DFT results

ErCrO4 (space group I41/a) / r²SCAN+U (remark: 4f levels left out; 4f moments left out) / pressure derivative of the band gap -2.3 meV/GPa / theoretical band gap volume deformation potential 0.38 eV / theoretical direct band gap deformation potential ∂Eg,dir/∂ln V 0.33 eV / log-log slope of magnetic moment versus volume 0.32 / incompressibility K 165 GPa
IOF3 (space group P212121) / r²SCAN+rVV10 / pressure derivative of the band gap -59.8 meV/GPa / theoretical band gap volume deformation potential 1.07 eV / theoretical direct band gap deformation potential ∂Eg,dir/∂ln V 0.60 eV / incompressibility K 17.8 GPa
CuCd₂P₂O₈ (space group P1̄) / DFT (r2SCAN) / pressure derivative of the band gap 8.5 meV/GPa / theoretical band gap volume deformation potential -0.65 eV / theoretical direct band gap deformation potential ∂Eg,dir/∂ln V -0.88 eV / log-log slope of magnetic moment versus volume 0.07 / incompressibility K 76.6 GPa
YBe₂B₅O₁₁ (space group Pna2₁) / DFT (r2SCAN) / pressure derivative of the band gap 23.4 meV/GPa / theoretical band gap volume deformation potential -2.68 eV / theoretical direct band gap deformation potential ∂Eg,dir/∂ln V -2.66 eV / incompressibility K 114 GPa